First-principles data

β-HfB₂O₅ by rev-vdW-DF2 -> aggregate shear modulus 141 GPa, Young's modulus (isotropic average) 352 GPa, effective isotropic Poisson ratio 0.245, elastic stiffness c11 400 GPa, elastic stiffness c12 142 GPa, elastic stiffness c13 108 GPa